Simulation summary

HSE gives KYb2F7 (space group #65) a computed minimum direct band gap of 6.59 eV. r²SCAN gives Sc5Co2Zn (space group #140) an electric field gradient (EFG) Vzz at cobalt nuclei of -4.06 ×10²¹ V/m², a quadrupole asymmetry parameter for cobalt of 0.26, a Co quadrupolar coupling constant CQ (absolute value) of 41.2 MHz, a Co NQR frequency ν_NQR (highest line) of 8.78 MHz, an electric field gradient (EFG) Vzz at zinc nuclei of 1.43 ×10²¹ V/m² and a quadrupole asymmetry parameter for zinc of 0.34. HSE predicts that MgBe4SSe4 (space group #119) (remark: without LO-TO splitting) has a maximum zone-center phonon frequency (no LO-TO splitting) of 603 cm-1. r2SCAN+rVV10 gives C13H13AgN4O4S (space group #2) a V/N of 9.8 A^3/atom. r²SCAN gives Sc6Sn2B (space group #225) a Bader partial charge averaged over Sc sites of 1.26 e, a Bader partial charge averaged over Sn sites of -2.30 e and a Bader partial charge averaged over B sites of -2.51 e. GGA-PBEsol gives Nb5Pd (space group #65) a density of states within about 0.2 eV of the Fermi energy of 0.846 states/eV per atom, an isotropic shear modulus μ (Hill approximation) of 67.97 GPa, an E_VRH of 182.5 GPa, a Poisson's ratio νH in the Hill approximation of 0.342, a polycrystalline longitudinal sound velocity of 5.520 km s⁻¹ and an aggregate shear-wave velocity VS of 2.702 km s⁻¹. HSE06 with spin–orbit coupling predicts that valence-band holes in ZnGaAlSe4 (space group #82) has a Seebeck coefficient (1e+18 cm⁻³ doping, 300 K) of 530 μV/K, a Seebeck coefficient (1e+19 cm⁻³ doping, 300 K) of 339 μV/K, a Seebeck coefficient (1e+20 cm⁻³ doping, 300 K) of 177 μV/K and a Seebeck coefficient (1e+21 cm⁻³ doping, 300 K) of 69 μV/K. r2SCAN+rVV10 predicts that Ba3SnSi3Se (space group #9) has a formation energy of -0.98 eV per atom.